Simulation summary

V5Al in C2/m, no. 12
functional: r2SCAN meta-GGA
density of electronic states g(E) within roughly 0.4 eV on either side of the Fermi level: 0.992 states/eV per atom

Mg2Hg2Se3Te in R3m, no. 160
functional: PET-OMat-S (machine-learned potential)
lowest ω_opt(Γ) (< 0 if imaginary): 20.21 1/cm

B-Ta2O5 in C2/c, no. 15, ruthenium-on-tantalum substitution, in the growth regime where the defect forms most readily
functional: r2SCAN with HSE06 band edges
remark: further charges may be stable
formation energy E_f of the defect with charge +1 for a Fermi level at the top of the valence band: -0.25 eV
formation energy E_f of the defect with charge 0 for a Fermi level at the top of the valence band: 1.10 eV
formation energy E_f of the defect with charge -1 for a Fermi level at the top of the valence band: 3.71 eV
formation energy E_f of the defect with charge -2 for a Fermi level at the top of the valence band: 6.89 eV
formation energy E_f of the defect with charge -3 for a Fermi level at the top of the valence band: 10.62 eV

Mo2Rh2Pt5 in C2/m, no. 12
functional: r2SCAN meta-GGA
bulk resistivity times mean free path along the axis where the product is largest: 15.3 ×10⁻¹⁶ Ω m²

bowieite (Rh2S3), at a temperature of 600 K
functional: r2SCAN meta-GGA
median mean free path (MFP) of heat-conducting phonons: 48 nm
median group velocity of heat-carrying phonons: 3.5 km/s
median τph (heat carriers): 12 ps

CsFeAsF6 in C2, no. 5
functional: r2SCAN+U
electric field gradient Vzz at As: -19.3 ×10²¹ V/m²
EFG asymmetry parameter η at the As site: 0.27
absolute value of the nuclear quadrupole coupling constant of arsenic: 145 MHz
highest As NQR frequency: 73.3 MHz

YCrS3 in Pnma, no. 62, (121) slab, S (out of 3 S) termination above 2 S (out of 3 S) and S, from the bulk band edges
functional: HSE06 hybrid DFT
surface ionization energy: 6.52 eV

BiNi2InO6 in R3, no. 146, at a temperature of 300 K
functional: r2SCAN+U
lattice component of thermal conductivity (κl): 12 W/(m·K)
κ_lat without phonon-isotope scattering: 12 W/(m·K)
lattice thermal conductivity of a polycrystal with 100 nm grains: 5.6 W/(m·K)
lattice thermal diffusivity αL: 4.1 mm²/s
CV/V: 2.84 MJ/(m³ K)
Cv-weighted anharmonic phonon linewidth as % of frequency: 1.5

orthorhombic Sc2S3(001) with a cubic Sc3InN(110) overlayer
functional: r2SCAN+rVV10
shortest nearest-neighbor distance across the interface: 2.43 Å
interfacial dipole: -1.44 eV

Sc3Cd2In in P4/mmm, no. 123
functional: HSE06 hybrid DFT
density of electronic states g(E) within roughly 0.2 eV on either side of the Fermi level: 0.511 states/eV per atom

CaMoRuP2 in I-4m2
functional: r2SCAN meta-GGA
CIELAB lightness: 71
colour parameter a*: -2
CIELAB b*: -1
CIELAB chroma C*: 2

SrY2F8 in C2/m, no. 12, neutral fluorine vacancy, Wyckoff 8j, x = 0.19, y = 0.14, z = 0.57, fluorine-rich growth
functional: r2SCAN meta-GGA
E_f: 6.86 eV

Cr2RhC in R3m, no. 160
functional: r2SCAN meta-GGA
remark: The state that began with all its spins parallel has moments of quite other sizes and reversed spins on Cr2, and lies 44 meV per spin above this order in r2SCAN, which is far less than spins in those directions do in the model. So its spins don't follow the model, and none of these values can be relied on
Weiss temperature θW: -390 K

AgV2(PO4)3 in R-3c, no. 167
functional: r2SCAN+U
ΔE_hull: 0.0 meV/atom
theoretical density: 3.65 g/cm3

LaHf2Ir2 in I4/mmm, no. 139
functional: r2SCAN meta-GGA
bulk elastic modulus: 138 GPa

cubic Sc2O3(100)/orthorhombic Rb2PtS2(001) stack
functional: r2SCAN+rVV10 with HSE06 band edges
valence band offset of the film with respect to the substrate: -1.16 eV
conduction band offset of the film with respect to the substrate: 2.11 eV